Calculated properties

formula & symmetry & method & remark & result \\
\hline
ordered Ta$_{1.5}$Nb$_{0.5}$Rh$_2$In & Amm2 & PET-OMAD-S (machine-learned potential) & - & cell volume 331.3 Å³; number of atoms in the cell 20; volume per atom 16.56 Å³ \\
CsNaZrF6 & F-43m & DFT (r2SCAN) & - & cell volume 675.7 Å³; number of atoms in the cell 36; volume per atom 18.77 Å³ \\
La$_6$CuAuGa$_4$ & I4/mmm & r2SCAN+SOC & - & cell volume (Z = 2) 635.3 Å³ \\
NaAu$_3$GeTe$_4$ & P$\bar{4}$3m & DFT (r2SCAN) & - & cell volume (Z = 1) 282.8 Å³ \\
PbSnO3 & R-3 & PET-OMAD-S (machine-learned potential) & doubtful: it relaxed to a cell whose proportions differ from the given one's by over 8% & cell volume (hexagonal axes, 30 atoms) 491.8 Å³ \\
NbCrC & P3m1 & DFT (r2SCAN) & - & cell volume 35.71 Å³; number of atoms in the cell 3 \\
ZrPtPdZn & F$\bar{4}$3m & DFT (PBEsol) & - & cell volume 257.1 Å³; number of atoms in the cell 16; volume per atom 16.07 Å³ \\
TaRu$_2$Al & P4/mmm & DFT (PBE) & - & cell volume (Z = 1) 59.22 Å³; volume per atom 14.81 Å³ \\
HfTiN & Cmmm & PET-OMat-S (machine-learned potential) & - & cell volume (Z = 4) 167.3 Å³; volume per atom 13.94 Å³ \\
Mn5Pd4Au & P4/mmm & DFT (r2SCAN) & - & cell volume 150.4 Å³; number of atoms in the cell 10 \\
LiBaGaP$_2$ & C2/m & PET-OMAD-S+D3(BJ) (machine-learned potential) & - & cell volume 407.7 Å³; number of atoms in the cell 20 \\
Zn$_2$PBr & R3m & PBE+D3(BJ) & - & cell volume (hexagonal axes, Z = 3) 279.1 Å³ \\